First-principles data

Crystal & Space group & System & Theory & r2SCAN rms vibrational amplitude of Al per Cartesian direction at 298 K [angstrom] \\
\hline
tetragonal Rh3CuAl2 intermetallic & P4/mmm & element: Al & r²SCAN, harmonic & 0.07 \\